DFT results

We ran r2SCAN on orthorhombic Ti3MoGa2 (Cmmm) and found that its magnetic moment is 0.00 μB per formula unit.

We ran r2SCAN on Ba3FeNb2O9 (C2/m) (remark: other calculations of this phase find no net moment) and found that its net moment per formula unit is 4.00 μB.

When tetragonal LiBaP (P4/nmm) is calculated with r2SCAN, the net moment is 0.00 μB/formula unit.

When tetragonal IrNi4 (I4/m) is calculated with N12, the magnetic moment per formula unit is 1.12 μB.

We ran r2SCAN on rhombohedral AlSe (aluminium monoselenide) (R3m) and found that its magnetic moment per formula unit is 0.00 μB.

We ran PBEsol on cubic CoAg7 (Fm-3m) (remark: not the ground state) and found that its total magnetic moment is 1.51 μB per formula unit.

When monoclinic Mn4FeO8 (C2/m) is calculated with r2SCAN+U, the net moment per formula unit is 10.00 μB.

We ran LAK on tetragonal Mn4NiAl5 (P4/mmm) (remark: other calculations of this phase find no net moment) and found that its net magnetic moment is 11.12 μB/formula unit.